Computed values

MnHfTaO6 (space group P42nm) by r2SCAN+U -> field gradient Vzz (Mn) -9.63 ×10²¹ V/m², field gradient's asymmetry (Mn) 0.25, quadrupole coupling size (Mn) 76.8 MHz, highest NQR line (Mn) 22.8 MHz, field gradient Vzz (Hf) -18.9 ×10²¹ V/m², field gradient's asymmetry (Hf) 0.13
P21/m V2O5(001) on P42/nmc ZrO2(101) by r2SCAN+rVV10 -> work of separation 0.53 J/m², shortest distance across 2.30 Å, interface dipole 0.10 eV